First-principles data

Zn2SiS4 in I-42d / PBEsol / unit cell volume: 548.5 Å³ / number of atoms in the cell: 28
hexagonal TlSnP in P6₃mc / r2SCAN+rVV10 / unit cell volume (6 atoms): 161.5 Å³ / volume per atom: 26.92 Å³
orthorhombic Mo₃OS₅ in Cmc2₁ / r2SCAN / unit cell volume: 657.0 Å³ / number of atoms in the cell: 36
monoclinic Na₃NdY₂S₆ in C2/m / r2SCAN / volume of the conventional unit cell: 558.5 Å³ / number of formula units Z: 2
tetragonal CoPt₅Zn₄ in P4/mmm / MACE-MPA-0 (machine-learned potential) / unit cell volume: 143.3 Å³ / number of atoms in the cell: 10 / volume per atom: 14.33 Å³
trigonal In₂Ga₃AuBi₆ in P3m1 / PET-OMAD-S (machine-learned potential) / unit cell volume: 404.0 Å³ / number of formula units Z: 1
calcite-type cobalt carbonate / RPBE / unit cell volume (hexagonal axes): 300.6 Å³ / number of formula units Z: 6
orthorhombic Au₂Cu₂SnBi in Fmm2 / PET-OMat-S (machine-learned potential) / unit-cell volume: 473.0 Å³ / number of atoms in the cell: 24
orthorhombic Sn₂SSe in Imma / PET-OMat-S (machine-learned potential) / volume of the conventional unit cell: 844.0 Å³ / number of formula units Z: 8 / volume per atom: 26.38 Å³
rhombohedral La₃Pd₇Ag₂ in R-3m / r2SCAN / conventional cell volume (hexagonal axes): 708.5 Å³ / number of atoms in the cell: 36
tetragonal Ru₂NiSi₆ in I4/mmm / r2SCAN / unit-cell volume: 255.7 Å³ / number of formula units Z: 2
trigonal LaCrTeO₆ in P-31c / r2SCAN / unit cell volume (18 atoms): 241.2 Å³